First-principles data

With PBEsol, we obtain for Ru4NiAl5 (space group C2/m, No. 12) an average nearest-neighbor distance at the 14-coordinate Al site of 2.729 Å.